Simulation summary

Compound, Symmetry, Method, Volume [Å^3/atom]
lithium titanium nitride (LiTi3N4), Cmmm, r²SCAN, 9.3
calcium gadolinium oxide (CaGd2O4), Fd-3m, r²SCAN, 16.5
Pb3CGe2, P-4m2, MACE-MPA-0 (machine-learned potential), 27.0
Ta2Ru3In, P4/mmm, r²SCAN, 16.0
Mg4Hg3S6Se, R3m, PET-OMat-S (machine-learned potential), 25.3
ordered CdSe0.25Te0.75, P4/mmm, LDA, 24.8
strontium silver sulfide (SrAg2S2), I41/amd, r²SCAN, 23.9
La2WO5(O2), P3, r2SCAN+rVV10, 13.5